Si1 Ta1 V1 in P-62m was studied in r2SCAN+SOC, where its net magnetic moment equals 1.24 μB/formula unit.